Computed values

Zr10AlPb6Sn (P-31m, #162) by r²SCAN => conventional cell volume (18 atoms) 408.1 Å³
barium cobaltate (C2/m, #12) by r²SCAN => conventional cell volume (60 atoms) 756.6 Å³, volume per atom 12.61 Å³
MgZr3 (Pmmn, #59) by r2SCAN+SOC => conventional cell volume 181.8 Å³, number of formula units Z 2, volume per atom 22.72 Å³
1T-platinum disulphide by PBEsol => conventional cell volume 52.68 Å³, number of atoms in the cell 3
SrCaGeO4 (Cmcm, #63) by rigid-ion Morse (force field) => conventional cell volume 348.5 Å³, number of atoms in the cell 28, volume per atom 12.45 Å³
Ni2InSn (P63/mmc, #194) by HSE06 => conventional cell volume 127.0 Å³, number of formula units Z 2, volume per atom 15.87 Å³
magnesium dioxide (I41/amd, #141) by MACE-MPA-0 (machine-learned potential) => conventional cell volume (Z = 4) 167.0 Å³
Al2Mo4W (R3m, #160) by HSE06 => conventional cell volume (hexagonal axes) 323.4 Å³, number of atoms in the cell 21